Calculated properties

Al<sub>2</sub>SiO<sub>5</sub> (#15) | r²SCAN | unit-cell volume (32 atoms) 269.8 Å³ | volume per atom 8.430 Å³
RbCuSe2 (P4/mbm) | r²SCAN | unit cell volume (8 atoms) 225.3 Å³
Sr<sub>2</sub>Cu<sub>2</sub>SiGe (#187) | SevenNet-0 (machine-learned potential) | conventional cell volume (6 atoms) 139.7 Å³
HfZn<sub>5</sub> (#65) | r²SCAN | cell volume (12 atoms) 184.3 Å³ | volume per atom 15.36 Å³
HfZr<sub>2</sub>Fe<sub>7</sub>Co<sub>2</sub> (#5) | PET-OMat-S (machine-learned potential) | cell volume 327.8 Å³ | number of atoms in the cell 24
Sc<sub>13</sub>N<sub>15</sub> (#123) | r²SCAN | volume of the conventional unit cell 331.2 Å³ | number of formula units Z 1
wurtzite CdS (P63mc) | GGA-PBE | unit-cell volume 104.1 Å³ | number of atoms in the cell 4
Al<sub>2</sub>Ga<sub>2</sub>SiO<sub>8</sub> (#12) | GGA-PBE | unit cell volume 265.6 Å³ | number of formula units Z 2